Calculated properties

At the r2SCAN+rVV10 with HSE06 band edges level, a selenium-on-zinc antisite defect (SeZn) in tetragonal ordered Hg0.5Zn0.5Se (I-42d) (in the growth that favours it most) (remark: further charges may be stable) shows a formation energy with the Fermi level at midgap of 1.53 eV. At the r2SCAN with HSE06 band edges level, Ge on Mg's site in Mg2Ge3O8 (C2/m) (in the growth that favours it most) (remark: further charges may be stable) shows a formation energy with the Fermi level at midgap of 0.17 eV. According to r2SCAN with HSE06 band edges, sulfur-site nitrogen (NS) in tetragonal CuMg2InS4 (I-42m) (in the growth that favours it most) (remark: further charges may be stable) has a formation energy with the Fermi level at midgap of 2.54 eV. According to r2SCAN+rVV10 with HSE06 band edges, calcium-site dysprosium (DyCa) in cubic Ca3AsCl3 (Pm-3m) (in the growth that favours it most) (remark: further charges may be stable) has a formation energy with the Fermi level at midgap of 0.33 eV. At the r2SCAN with HSE06 band edges level, a missing oxygen atom (VO) in tetragonal Ba3Ga2O6 (I4/mmm) (site 8g at 0 0.5 0.09, in the growth that favours it most) (remark: further charges may be stable; The perfect crystal gains by a distortion that a defect or a carrier set off in another calculation, so it is probably unstable at 0 K, and these numbers are for the undistorted form; Its formation energy is below zero at every Fermi level, so either the crystal takes up this defect in bulk, or a competing phase that would limit it isn't listed) shows a formation energy with the Fermi level at midgap of -2.51 eV. At the r2SCAN with HSE06 band edges level, interstitial H in pyrite-type SnO2 (Pa-3) (in the growth that favours it most) shows a formation energy with the Fermi level at midgap of -1.07 eV. At the r2SCAN+rVV10 with HSE06 band edges level, mercury-site lanthanum (LaHg) in tetragonal Cu2HgSnTe4 (I-42m) (in the growth that favours it most) shows a formation energy with the Fermi level at midgap of 1.71 eV. At the r2SCAN with HSE06 band edges level, Cu on Cd's site in stannite Cu2CdSnS4 (I-42m) (in the growth that favours it most) shows a formation energy with the Fermi level at midgap of 0.31 eV. At the r2SCAN+rVV10 with HSE06 band edges level, an antimony-on-indium antisite defect (SbIn) in cubic ordered In0.25Al0.75Sb (P-43m) (in the growth that favours it most) (remark: further charges may be stable) shows a formation energy with the Fermi level at midgap of 1.47 eV. According to r2SCAN+rVV10 with HSE06 band edges, Nb on Zr's site in 1T-ZrS2 (P-3m1) (in the growth that favours it most) has a formation energy with the Fermi level at midgap of 0.49 eV. At the r2SCAN+rVV10 with HSE06 band edges level, tellurium-site nitrogen (NTe) in orthorhombic Ag2GeTeS2 (Imm2) (in the growth that favours it most) shows a formation energy with the Fermi level at midgap of 2.73 eV. At the r2SCAN with HSE06 band edges level, selenium-site bromine (BrSe) in trigonal AgScSe2 (P-3m1) (in the growth that favours it most) shows a formation energy with the Fermi level at midgap of 0.87 eV. According to r2SCAN+rVV10 with HSE06 band edges, gallium-site zinc (ZnGa) in rhombohedral MgGa2Se2S2 (R-3m) (in the growth that favours it most) has a formation energy with the Fermi level at midgap of 0.31 eV. According to r2SCAN+rVV10 with HSE06 band edges, Li on Ca's site in SrCa8As6 (R-3) (site 18f at 0.0 0.34 0.78, in the growth that favours it most) has a formation energy with the Fermi level at midgap of 0.51 eV. At the r2SCAN with HSE06 band edges level, Li on Mg's site in Bi6MgO8(SO4)2 (C2) (in the growth that favours it most) shows a formation energy with the Fermi level at midgap of -0.14 eV. At the r2SCAN with HSE06 band edges level, a hydrogen interstitial (H_i) in monoclinic Sr2Ge3O8 (C2/m) (in the growth that favours it most) shows a formation energy with the Fermi level at midgap of 0.37 eV. According to r2SCAN+rVV10 with HSE06 band edges, tellurium-site fluorine (FTe) in orthorhombic Y2TeSe2 (Immm) (in the growth that favours it most) has a formation energy with the Fermi level at midgap of 1.17 eV. According to r2SCAN+rVV10 with HSE06 band edges, a missing oxygen atom (VO) in monoclinic palladium selenite (C2/m) (site 8j at 0.22 0.31 0.71, in equilibrium with the phases into which the crystal would decompose) (remark: further charges may be stable) has a formation energy with the Fermi level at midgap of 0.74 eV. At the r2SCAN+rVV10 with HSE06 band edges level, an arsenic-on-selenium antisite defect (AsSe) in rhombohedral HgInAsSe (R3m) (in the growth that favours it most) shows a formation energy with the Fermi level at midgap of 0.71 eV. According to r2SCAN+rVV10 with HSE06 band edges, interstitial Te in ZrOTe (P4/nmm) (in the growth that favours it most) has a formation energy with the Fermi level at midgap of 1.29 eV. According to r2SCAN with HSE06 band edges, potassium-site barium (BaK) in tetragonal K3(SeO4)F (I4/mcm) (site 4a at 0 0 0.25, in the growth that favours it most) (remark: further charges may be stable) has a formation energy with the Fermi level at midgap of -0.49 eV. At the r2SCAN+rVV10 with HSE06 band edges level, selenium-site sulfur (SSe) in monoclinic SbSe2 (C2/m) (site 4i at 0.35 0 0.4, in the growth that favours it most) shows a formation energy with the Fermi level at midgap of 0.01 eV. At the r2SCAN+rVV10 with HSE06 band edges level, Sb vacancy in BiSbTe3 (P2/m) (in the growth that favours it most) (remark: further charges may be stable) shows a formation energy with the Fermi level at midgap of 0.32 eV. According to r2SCAN with HSE06 band edges, magnesium-site lithium (LiMg) in magnesium oxide (in the growth that favours it most) (remark: further charges may be stable) has a formation energy with the Fermi level at midgap of -0.78 eV.